B2 cobalt aluminide in Pm-3m, no. 221; r2SCAN; maximum local magnetic moment: 0.59 μ_B; μ_0M_s: 0.00 T; unsigned degree of spin polarisation at E_F: 0.0 %; ferromagnetic stabilization energy relative to the lowest competing magnetic order: -21 meV per magnetic atom
gadolinium aluminate perovskite in Pnma, no. 62; HSE06; maximum local magnetic moment: 6.87 μ_B; μ_0M_s: 0.00 T; ferromagnetic stabilization energy relative to the lowest competing magnetic order: -1 meV per magnetic atom [expt.: ordered moment 6.1 μB (for Gd, below 0.83 of the Néel temperature, neutron diffraction)]